{"formula": "In in place of Si at the interface of Sc3Si5(11-20) on Si(001)", "case": "1.12×10¹⁴ per cm²", "xc": "DFT (r2SCAN)", "remark": "an idealized interface; this method failed its lab check", "substitutional impurity energy on the silicon site in the bulk region of Sc₃Si₅, referenced to the principal interface site [eV]": -0.13}
{"formula": "Si(110)/NiSi₂(110) heterointerface with C atoms occupying Si sites", "case": "1.59×10¹⁴ per cm²", "xc": "DFT (r2SCAN)", "remark": "another sort of site lies lower; an idealized interface; this method failed its lab check", "site energy w.r.t. the main interface site (substitutional, bulk-like Si) [eV]": 0.28, "ΔE vs. main interface site (Si site, atomic layer 5 of Si) [eV]": 0.26, "energy change on moving the impurity from the main interface site to a substitutional site in the third atomic layer of Si [eV]": 0.18, "energy difference ΔE (substitutional site in the 2nd Si atomic plane minus main interfacial site) [eV]": 0.00, "relative energy when substituting for Si in the first Si atomic layer (main interface site = 0) [eV]": 0.45, "energy at an interstitial site in the interface with respect to the main interfacial site [eV]": 0.03}
{"formula": "Nb_Ti at the C49-TiSi₂(010)/Si₀.₅Ge₀.₅(001) interface", "case": "1.62×10¹⁴ per cm²", "xc": "hybrid DFT (HSE06)", "remark": "an idealized interface; the same calculation in r2SCAN failed its lab check", "substitutional impurity energy on the Ti site in the second atomic layer of C49-TiSi₂, relative to the main interface site [eV]": 0.00, "substitutional impurity energy on the Ti site in bulk C49-TiSi₂, relative to the main interface site [eV]": 0.31}
{"formula": "MoSi₂(110)/Si(111) interface with As substituted for Si", "case": "1.95×10¹⁴ per cm²", "xc": "hybrid DFT (HSE06)", "remark": "the contact is strongly strained; an idealized interface; the same calculation in r2SCAN failed its lab check", "site energy w.r.t. the main interface site (substitutional, bulk-like Si) [eV]": 0.61, "energy change on moving the impurity from the main interface site to a substitutional site in the third atomic layer of Si [eV]": 0.49, "energy difference ΔE for Si-site substitution in the first MoSi₂ atomic layer, measured from the main interface site [eV]": 0.00, "substitutional impurity energy on the silicon site in the bulk region of MoSi₂, referenced to the principal interface site [eV]": 1.14}